Crystal  Symmetry  System  Theory  Remark  Mean lattice thermal conductivity at 300 K by the Boltzmann equation in r2SCAN+U, with one element's mass changed [W/(m K)]  Lattice thermal conductivity in its best direction at 300 K by the Boltzmann equation in r2SCAN+U, with one element's mass changed [W/(m K)]  Lattice thermal conductivity in its worst direction at 300 K by the Boltzmann equation in r2SCAN+U, with one element's mass changed [W/(m K)]  Ratio of the best direction's lattice thermal conductivity to the worst's at 300 K by the Boltzmann equation in r2SCAN+U, with one element's mass changed  Mean lattice thermal conductivity with one isotope of each element at 300 K by the Boltzmann equation in r2SCAN+U, with one element's mass changed [W/(m K)]  Lattice thermal conductivity along a at 300 K by the Boltzmann equation in r2SCAN+U, with one element's mass changed [W/(m K)]
monoclinic KAlV3O8  No. 8  temperature: 300, mass of: K, mass: 85.5  Boltzmann equation in r2SCAN+U, with K's mass set to 85.5  without scattering by spins  5.35  9.78  2.83  3.46  5.40  2.83